Within r2SCAN+rVV10, trigonal RbCaPuBr6 (P-31c, #163) is found to have a formation energy per atom of -2.06 eV atom⁻¹. CaRhIrP2 (P3221) was studied in DFT (r2SCAN), where its formation energy per atom equals -1.07 eV atom⁻¹. orthorhombic Nb5Ga (Cmmm, #65) was studied in hybrid DFT (HSE06), where its formation energy per atom equals -0.17 eV atom⁻¹. orthorhombic Ba3SiO (Cmcm, #63) was studied in r2SCAN+rVV10, where its formation energy per atom equals -1.35 eV atom⁻¹. Within DFT-PBEsol, orthorhombic Co4Rh5Pt (Amm2, #38) is found to have a formation energy per atom of 0.05 eV atom⁻¹. tetragonal TiTaNbC3 (P4mm, #99) was studied in hybrid DFT (HSE06), where its formation energy per atom equals -0.84 eV atom⁻¹. cubic Ru5Co3 (Im-3m, #229) was studied in AM05, where its formation energy per atom equals 0.47 eV atom⁻¹. Within r2SCAN+rVV10, KThSb2Se6 (P21/c) is found to have a formation energy per atom of -1.06 eV atom⁻¹. Within r2SCAN+D3(BJ), an isolated sheet of monoclinic PbCdI4 (C2/m, #12) (1 layer) is found to have a formation energy per atom of -0.90 eV atom⁻¹. Within DFT (r2SCAN), Y3ScAl4 (Im-3m) is found to have a formation energy per atom of -0.44 eV atom⁻¹. tetragonal Ti3GaN (P4/mbm, #127) was studied in hybrid DFT (HSE06) (remark: doubtful: it includes the strain energy of another functional's geometry), where its formation energy per atom equals -1.06 eV atom⁻¹. As measured, Rh2O3 (phase not stated) has a formation enthalpy of -383 kJ/mol (298 K). α-dirhodium trioxide was studied in vdW-DF-cx, where its formation energy per atom equals -0.77 eV atom⁻¹. Within r2SCAN+U, triclinic Ba3Ti3O8 (P-1, #2) is found to have a formation energy per atom of -3.24 eV atom⁻¹. trigonal Mg2Al2Po5 (P-3m1, #164) was studied in r2SCAN+rVV10, where its formation energy per atom equals -0.45 eV atom⁻¹. Within DFT-PBEsol, tetragonal Hg2SnSiAs4 (I-42m, #121) is found to have a formation energy per atom of 0.04 eV atom⁻¹. rhombohedral SnGeTeS (R3m, #160) was studied in r2SCAN+rVV10, where its formation energy per atom equals -0.22 eV atom⁻¹. orthorhombic TaTiW6 (Cmmm, #65) was studied in DFT (LDA) (remark: doubtful: it includes the strain energy of another functional's geometry), where its formation energy per atom equals -0.07 eV atom⁻¹. Within r2SCAN+rVV10, orthorhombic SrCaCo4Ge4 (Cmmm, #65) is found to have a formation energy per atom of -0.39 eV atom⁻¹. cubic praseodymium hexaboride (Pm-3m, #221) was studied in DFT-PBE, where its formation energy per atom equals -0.48 eV atom⁻¹. CsLaTa2O7 (P4/mmm) was studied in DFT (r2SCAN), where its formation energy per atom equals -3.22 eV atom⁻¹. Within DFT (r2SCAN), monoclinic Ba6Au3Bi (P2_1/m, #11) is found to have a formation energy per atom of -0.76 eV atom⁻¹. cubic ordered PuAs0.75P0.25 (Pm-3m, #221) was studied in DFT-PBEsol, where its formation energy per atom equals -1.18 eV atom⁻¹. monoclinic CuPI5 (P2_1, #4) was studied in r2SCAN+rVV10, where its formation energy per atom equals -0.08 eV atom⁻¹. Within DFT (r2SCAN), tetragonal Pd3PtNi4Ge2Si2 (I4mm, #107) is found to have a formation energy per atom of -0.54 eV atom⁻¹. Within DFT (r2SCAN), a randomly substituted solid solution of Sc5Ge0.75Si2.25 (P6_3/mcm, #193) is found to have a formation energy per atom of -0.84 eV atom⁻¹. Within DFT (r2SCAN), hexagonal close-packed zinc metal is found to have a formation energy per atom of 0.00 eV atom⁻¹. hexagonal Zr3Co2CuAl3 (P-62m, #189) was studied in DFT (r2SCAN), where its formation energy per atom equals -0.52 eV atom⁻¹. Experimentally, MgTe (wurtzite, P63mc) has a formation enthalpy of -209.3 kJ/mol (298 K). Within hybrid DFT (HSE06), B1 magnesium telluride is found to have a formation energy per atom of -0.97 eV atom⁻¹. Within DFT (r2SCAN), monoclinic Ag3SF (C2/m, #12) is found to have a formation energy per atom of -0.55 eV atom⁻¹. orthorhombic BNH2F2 (Cmc2_1, #36) was studied in r2SCAN+rVV10, where its formation energy per atom equals -1.81 eV atom⁻¹. monoclinic Pb2HgSeS2 (C2/c, #15) was studied in vdW-DF3-opt1 (remark: doubtful: it includes the strain energy of another functional's geometry), where its formation energy per atom equals -0.45 eV atom⁻¹. Within DFT (r2SCAN), monoclinic TlNpO4 (C2/c, #15) is found to have a formation energy per atom of -2.25 eV atom⁻¹.